{"formula": "Y2AuSn", "sg": "Amm2", "xc": "r2SCAN", "unit-cell volume (Z = 2) [Å³]": 208.3}
{"formula": "orthorhombic Cs₂SnO₃ (cesium tin oxide)", "sg": "Cmcm, No. 63", "xc": "r2SCAN", "unit-cell volume (Z = 4) [Å³]": 513.1}
{"formula": "trigonal HgNiOsO₆ (mercury nickel osmium oxide)", "sg": "P312, No. 149", "xc": "r²SCAN+U", "unit-cell volume [Å³]": 108.9, "number of formula units Z": 1}
{"formula": "orthorhombic CaMgZrO₄ (calcium magnesium zirconium oxide)", "sg": "Pmc2₁, No. 26", "xc": "r2SCAN", "unit-cell volume [Å³]": 327.3, "number of atoms in the cell": 28, "volume per atom [Å³]": 11.69}
{"formula": "aluminate sodalite Ca₄Al₆WO₁₆", "sg": "I4̄3m, No. 217", "xc": "rev-vdW-DF2", "unit-cell volume (54 atoms) [Å³]": 829.4}
{"formula": "cubic Mo₃Fe intermetallic", "sg": "Pm3̄n, No. 223", "xc": "PET-OMat-S (machine-learned potential)", "unit-cell volume (8 atoms) [Å³]": 116.9}
{"formula": "orthorhombic Ca₂GaF₇ (calcium gallium fluoride)", "sg": "Pnma, No. 62", "xc": "r2SCAN", "unit-cell volume [Å³]": 532.4, "number of atoms in the cell": 40, "volume per atom [Å³]": 13.31}
{"formula": "orthorhombic Cd₂ZnS₃ (cadmium zinc sulfide)", "sg": "Imm2, No. 44", "xc": "HSE06", "unit-cell volume [Å³]": 282.1, "number of formula units Z": 2}
{"formula": "hexagonal Ra₂SrBr₆ (radium strontium bromide)", "sg": "P6̄2m, No. 189", "xc": "AM05", "unit-cell volume [Å³]": 302.2, "number of atoms in the cell": 9}
{"formula": "monoclinic CSi₃", "sg": "C2/m, No. 12", "xc": "r²SCAN+rVV10", "unit-cell volume [Å³]": 239.3, "number of formula units Z": 4}
{"formula": "tetragonal ordered Al₀.₂₅Ga₀.₇₅As", "sg": "P4̄m2, No. 115", "xc": "LDA", "unit-cell volume (8 atoms) [Å³]": 177.5, "volume per atom [Å³]": 22.19}
{"formula": "orthorhombic InBiO₄ (indium bismuth oxide)", "sg": "Cmmm, No. 65", "xc": "Hartree-Fock", "unit-cell volume [Å³]": 153.6, "number of formula units Z": 2, "volume per atom [Å³]": 12.80}
{"formula": "trigonal Cd₃Hg₃Se₅Te", "sg": "P3m1, No. 156", "xc": "PET-OMat-S (machine-learned potential)", "unit-cell volume [Å³]": 376.3, "number of formula units Z": 1, "volume per atom [Å³]": 31.36}
{"formula": "rhombohedral Ag₃AmSe₃ (silver americium selenide)", "sg": "R3̄, No. 148", "xc": "r2SCAN", "unit-cell volume (hexagonal axes) [Å³]": 1021, "number of formula units Z": 6}
{"formula": "cubic Au₂SnIn intermetallic", "sg": "Fm3̄m, No. 225", "xc": "PET-OMat-S (machine-learned potential)", "unit-cell volume (Z = 4) [Å³]": 354.2, "volume per atom [Å³]": 22.14}
{"formula": "orthorhombic HfSnSiGeO₈", "sg": "Imm2, No. 44", "xc": "MACE-MPA-0 (machine-learned potential)", "unit-cell volume [Å³]": 256.1, "number of formula units Z": 2}